Calculated properties

Crystal  Symmetry  Functional  Remark  Result
GaSbOS2  P4/nmm  r²SCAN+D3(BJ)  -  cell volume V 183.7 Å³; number of formula units Z 2; volume per atom 18.37 Å³
V4S6TeSe  P1  rev-vdW-DF2  -  volume of the conventional unit cell 218.9 Å³; number of formula units Z 1; volume per atom 18.24 Å³
Sr2PdCu3Sn4  P-4m2  DFT-r2SCAN  -  cell volume (10 atoms) 224.6 Å³
Mn  Fm-3m  DFT (LDA)  -  unit cell volume (4 atoms) 40.39 Å³; volume per atom 10.10 Å³
InAgO  Cmme  DFT-PBEsol  doubtful  unit cell volume 214.2 Å³; number of formula units Z 4
NiSn2  Fm-3m  DFT-r2SCAN  -  unit cell volume (Z = 4) 241.2 Å³; volume per atom 20.10 Å³
spinel LiTi2O4  Fd-3m  GFN1-xTB (tight binding)  -  unit cell volume 449.7 Å³; number of formula units Z 8; volume per atom 8.031 Å³
Ca6PdAg5  Cmmm  DFT-r2SCAN  -  unit cell volume (24 atoms) 585.8 Å³
ThCr2Si2-type LaCo2P2  -  vdW-DF-C09  -  conventional cell volume (10 atoms) 155.5 Å³
C6H8N2O2  P21/c  HSE06+D3  -  volume of the conventional unit cell (36 atoms) 310.6 Å³; volume per atom 8.627 Å³
Cu2GaAlO4  P-3m1  DFT-PBE  -  unit cell volume 86.73 Å³; number of formula units Z 1
Li7Ti2Ag6  I4/mmm  DFT-PBEsol  -  unit-cell volume (Z = 2) 477.6 Å³; volume per atom 15.92 Å³
AuRe8Te8Se8Cl31  P1  HSE06+D3  -  unit cell volume 1472 Å³; number of atoms in the cell 56
LaPdAl  P-6m2  PET-OMAD-S (machine-learned potential)  doubtful: it relaxed to a cell whose proportions differ from the given one's by over 8%  cell volume 66.27 Å³; number of atoms in the cell 3
Ti3Mo3C4N2  P4mm  HISS  -  cell volume (12 atoms) 117.2 Å³
Sc3SbO7  R-3  DFT-r2SCAN  -  volume of the conventional unit cell (hexagonal axes, Z = 6) 751.7 Å³; volume per atom 11.39 Å³
B1 CdTe  -  MS-B86bl  -  unit cell volume 224.0 Å³; number of atoms in the cell 8
Sc3Ni2GeSi2  Cmcm  DFT-PBE  -  conventional cell volume (32 atoms) 512.3 Å³
Sr4AsSe2I  P2/m  B3LYP  -  volume of the conventional unit cell 275.0 Å³; number of formula units Z 1; volume per atom 34.37 Å³
HfZrTi2N4  Cmmm  DFT-PBE  -  cell volume V 174.4 Å³; number of formula units Z 2
Ca2Pd3  Cmce  DFT-PBEsol  -  volume of the conventional unit cell (20 atoms) 412.0 Å³; volume per atom 20.60 Å³
In4AsP3  P-43m  PBE+D3(BJ)  -  volume of the unit cell 212.3 Å³; number of atoms in the cell 8
CoPd3Au2Sn8  Pm  DFT-PBEsol  -  unit-cell volume (Z = 1) 292.6 Å³; volume per atom 20.90 Å³
In5P4As  R3m  DFT (LDA)  -  unit cell volume (hexagonal axes) 759.5 Å³; number of formula units Z 3